Simulation summary

1. Mn5Ga (Cmmm): DFT (r2SCAN) average vacancy-set energy 1.40 eV
2. Ti5CuAl4 (P4/m): DFT (r2SCAN) average vacancy-set energy 1.98 eV
3. TiV2Tc3 (P4/mmm): DFT (r2SCAN) average vacancy-set energy 3.13 eV
4. LaFeNi8Ge4 (Fmm2): DFT (r2SCAN) average vacancy-set energy 0.70 eV
5. HfCoGe (Pnma): DFT (r2SCAN) average vacancy-set energy 2.18 eV
6. FeRh3Sb8 (P2/m): DFT (r2SCAN) average vacancy-set energy 2.11 eV
7. CaRh4Bi12 (Im-3): DFT (r2SCAN) average vacancy-set energy 1.44 eV
8. ErPt2Cu (P4/mmm): DFT (r2SCAN) average vacancy-set energy 1.33 eV